Calculated properties

NiCu2Zn (space group P4/mmm)
functional: DFT (r2SCAN)
ΔH_f: -0.1 eV/atom

monoclinic P1 Si2 Te3 Y6 (space group C2/m)
functional: r2SCAN+rVV10
ΔH_f: -1.5 eV/atom

tetragonal Ag1 Zr2 (space group I4/mmm)
functional: LAK
ΔH_f: 0.0 eV/atom

trigonal Se1 Te1 Zr1 (space group P-3m1)
functional: rev-vdW-DF2
ΔH_f: -1.1 eV/atom

VPO5 (space group C2/c)
functional: DFT (r2SCAN)
ΔH_f: -2.4 eV/atom
experiment: VPO5 (phase not stated): formation enthalpy -2.4556 eV/atom (298 K)

GeSn8C (space group R3m)
functional: MACE-MPA-0 (machine-learned potential)
ΔH_f: 0.3 eV/atom

trigonal H2 Np2 S1 Se1 (space group P-3m1)
functional: DFT (r2SCAN)
ΔH_f: -1.5 eV/atom

cubic Ta3 W13 (space group Pm-3m)
functional: DFT (r2SCAN)
ΔH_f: -0.1 eV/atom

rhombohedral La1 Se2 Tl1 (space group R-3m)
functional: r2SCAN+rVV10
ΔH_f: -1.6 eV/atom

triclinic C17H13NO5 (space group P-1)
functional: r2SCAN+rVV10
ΔH_f: -0.3 eV/atom

ZnxCd1−xS (x = 0.364) (space group F-43m), random mixed crystal
functional: DFT (r2SCAN)
ΔH_f: -0.9 eV/atom

monoclinic Fe6 Ga5 (space group C2/m)
functional: DFT (r2SCAN)
ΔH_f: -0.1 eV/atom

monoclinic As2 Ba2 O10 Pu1 (space group C2/m)
functional: r2SCAN+U
ΔH_f: -2.5 eV/atom

monoclinic O12 Pu3 Tl2 Zn1 (space group C2/m)
functional: DFT (r2SCAN)
ΔH_f: -2.1 eV/atom

Bi2O2Te (space group Amm2)
functional: DFT (r2SCAN)
ΔH_f: -0.9 eV/atom

LaAu2GeSi (space group I4mm)
functional: DFT (r2SCAN)
ΔH_f: -0.7 eV/atom